[r2SCAN+rVV10] Tl5BiS4 (No. 12): computed dE_g^dir/d ln V = 0.67 eV, bulk modulus under hydrostatic loading = 24.2 GPa